Simulation summary

1. Hf3ZrO8 (P1), zirconium on the hafnium site (Zr_Hf), Wyck. 1a, frac. coords. 0 0 0, most defect-favoring growth limit: r2SCAN with HSE06 band edges (remark: further charges may be stable) formation energy with Fermi level at valence band top (charge 0) 0.17 eV, formation energy with Fermi level at valence band top (charge -1) 6.00 eV, formation energy with Fermi level at valence band top (charge -2) 12.00 eV